Calculated properties

r²SCAN run on Ga3O3(AsO4) (space group R3m) (remark: signs depend on the cell's orientation) finished: ions' part of the Pockels coefficient (r22) = 1.42 pm/V, ions' part of the Pockels coefficient (r13) = 1.21 pm/V, ions' part of the Pockels coefficient (r51) = 0.64 pm/V, ions' part of the Pockels coefficient (r33) = 0.64 pm/V
r²SCAN+rVV10 shifted to the HSE06 gap run on K2HgZn2Se4 (space group C2/m, monoclinic) finished: theoretical onset above band gap = 0.93 eV, onset of direct absorption at 10 per μm = 3.21 eV, direct absorption at 589 nm = 0.28 per μm, efficiency of an ideal solar cell 0.5 μm thick by direct absorption = 11.6 %
GGA-PBEsol run on MgCd2S2Te (space group P3m1, trigonal), under biaxial strain of +3% in the (0001) plane finished: lowest optical phonon at the zone centre (negative if imaginary) = 30.92 cm⁻¹
r²SCAN run on V2IrPt8 (space group C2/m, monoclinic) finished: magnetisation = 0.12 T, spin polarisation at Fermi level = 31 %
r²SCAN run on MnCo3H4 (space group Pm-3m) finished: site moments (Mn) = 2.84 μB, site moments (Co) = 1.35 μB
r²SCAN with HSE06 band edges run on Bi25GaO39 (space group P1), O vacancy, site 1a at 0.97 0.59 0.1 (remark: further charges may be stable) finished: transition level above valence band (+2/0) = 2.62 eV, transition level below conduction band (+2/0) = 0.80 eV
r²SCAN+rVV10 with HSE06 band edges run on P-3m1 Mg3Sb2(10-11) on Pnnm RuAs2(101) finished: valence offset (film less substrate) = 0.136 eV, conduction offset (film less substrate) = -0.345 eV
r²SCAN run on La4ZnGa3 (space group I4/mmm) finished: wavelength (dip in reflectance) = 620 nm, reflectance (dip in reflectance) = 57 %
r²SCAN run on Y2Se2S (space group Cmcm, orthorhombic) finished: elastic constant (C11) = 139 GPa, elastic constant (C12) = 42.8 GPa, elastic constant (C13) = 45.3 GPa, elastic constant (C22) = 122 GPa, elastic constant (C23) = 55.1 GPa, elastic constant (C33) = 121 GPa
optB88-vdW run on Y5ScNi2Zn4 (space group C2/m, monoclinic) finished: density of states within about 0.4 eV of the Fermi level = 0.730 states/eV per atom
r²SCAN+SOC run on α-Ce(SO4)2·4H2O, n-type carriers (remark: The undoped crystal's own electrons and holes change the coefficient by 10 μV/K or more up to 10¹⁸ per cm³ at 600 K and up to 10²⁰ at 900 K, and the second set's often at heavier doping and lower temperature too. Those values, of which some even have their sign reversed, hang on the gap, and on giving electrons and holes the same relaxation time. r2SCAN usually makes a gap too narrow. HSE06 gives these bands a gap of 2.56 eV; The electrons are so heavy that they may hop rather than move in bands, which the calculation assumes) finished: Seebeck coefficient at 900 K (doping 1e+18 per cm³) = 761 μV/K, Seebeck coefficient at 900 K (doping 1e+20 per cm³) = -490 μV/K, Seebeck coefficient at 900 K (doping 1e+21 per cm³) = -305 μV/K
r²SCAN run on Pd2Cu3Ga8 (space group Cmmm) finished: plasma frequency = 6.62 eV, rms Fermi velocity = 9.39 ×10⁵ m/s, resistivity times mean free path = 11.2 ×10⁻¹⁶ Ω m², lowest plasma frequency = 5.77 eV, highest plasma frequency = 7.19 eV, resistivity times mean free path along best axis = 9.66 ×10⁻¹⁶ Ω m²